monoclinic Cu2Ga2TeS3 (C2), Te(S), site 4c at 0.25 0.28 0.75, in the growth that favours it most by r2SCAN with HSE06 band edges -> formation energy with Fermi level in mid gap 0.17 eV